First-principles data

Formula & Space group & Method & Result \\
\hline
monoclinic Ca₁₃In₁₄ & No. 12 & r2SCAN meta-GGA & volume of the conventional unit cell (Z = 2) 1570 Å³ \\
orthorhombic TiTaSiGe & No. 31 & PET-MAD-S 1.6 (machine-learned potential) & volume of the conventional unit cell 127.7 Å³; number of atoms in the cell 8 \\
Cu2AgC3N3S3 & Cm & PET-OMAD-S (machine-learned potential) & volume of the conventional unit cell (Z = 2) 434.1 Å³ \\
orthorhombic Hf₃TaN₄ & No. 25 & r2SCAN+D3(BJ)-ATM & volume of the conventional unit cell (8 atoms) 90.05 Å³ \\
hexagonal Cd₂Hf₅N₄ & No. 194 & r2SCAN meta-GGA & volume of the conventional unit cell 314.2 Å³; number of atoms in the cell 22; volume per atom 14.28 Å³ \\
orthorhombic Gd₂Ni₂Al & No. 71 & r2SCAN+rVV10 & volume of the conventional unit cell (Z = 2) 186.9 Å³ \\
tetragonal La₂Cu₂Ag & No. 127 & r2SCAN meta-GGA & volume of the conventional unit cell (10 atoms) 233.4 Å³ \\
cubic CsGeBr₃ & - & PET-OMat-S (machine-learned potential) & volume of the conventional unit cell 177.3 Å³; number of formula units Z 1 \\
tetragonal Sr₄Cd₅La & No. 123 & DFT (PBEsol) & volume of the conventional unit cell (10 atoms) 308.5 Å³ \\
monoclinic NiGeO₃ & No. 15 & r2SCAN+U+rVV10 & volume of the conventional unit cell (Z = 8) 424.4 Å³ \\
Li4ZrS4 & I-42m & OFR2 & volume of the conventional unit cell (Z = 2) 384.0 Å³ \\
SnGeO4 & Cmmm & DFT (PBEsol) & volume of the conventional unit cell (12 atoms) 129.5 Å³; volume per atom 10.79 Å³ \\
hexagonal NbSiC₂ & No. 186 & DFT-LDA & volume of the conventional unit cell (8 atoms) 95.36 Å³ \\
GeSi4C5 & Cm & GFN1-xTB (tight binding) & volume of the conventional unit cell 229.2 Å³; number of atoms in the cell 20; volume per atom 11.46 Å³ \\
tetragonal Pt₅ZnAs & No. 123 & r2SCAN meta-GGA & volume of the conventional unit cell (Z = 1) 109.6 Å³ \\
Mn6GaGe & I-4m2 & r2SCAN meta-GGA & volume of the conventional unit cell (Z = 2) 222.1 Å³ \\
zinc-blende HgSe & F-43m & r2SCAN+D3(BJ) & volume of the conventional unit cell (Z = 4) 234.7 Å³; volume per atom 29.33 Å³ \\
monoclinic Rb₃RhCl₂F₄ & No. 12 & DFT (PBEsol) & volume of the conventional unit cell 494.5 Å³; number of formula units Z 2 \\
FeCo6Ni2 & Immm & DFT (PBEsol) & volume of the conventional unit cell (18 atoms) 188.4 Å³ \\
monoclinic AsP & No. 12 & rVV10 & volume of the conventional unit cell 177.3 Å³; number of atoms in the cell 8 \\
hexagonal LiS & No. 194 & PET-OMat-S (machine-learned potential) & volume of the conventional unit cell (8 atoms) 131.1 Å³ \\
orthorhombic CaMg₃AsSe₂Cl & No. 71 & r2SCAN meta-GGA & volume of the conventional unit cell (16 atoms) 357.0 Å³; volume per atom 22.31 Å³ \\
orthorhombic Pb₅Ge₂Sn₃ & No. 44 & DFT (PBEsol) & volume of the conventional unit cell 707.4 Å³; number of formula units Z 2 \\
trigonal ScInAl₂N₄ & No. 156 & DFT (PBEsol) & volume of the conventional unit cell 100.8 Å³; number of formula units Z 1 \\